First-principles data

Ti3TaMn in C2/m, #12 / DFT (r2SCAN) / second-order elastic constant C44 41.0 GPa / second-order elastic constant C55 54.2 GPa / second-order elastic constant C66 47.3 GPa / second-order elastic constant C15 6.0 GPa / second-order elastic constant C25 1.9 GPa / second-order elastic constant C35 -12.5 GPa
TlScSnCl6 in P312, #149 / r2SCAN+rVV10 / formation enthalpy -1.77 eV atom⁻¹